First-principles data

CsCl-type MgPd (Pm-3m) / EAM (force field) / volume of the conventional unit cell (2 atoms) 35.90 Å³
ZrNb5N6 (R32) / PET-MAD-S 1.6 (machine-learned potential) / conventional cell volume (hexagonal axes) 392.6 Å³ / number of formula units Z 3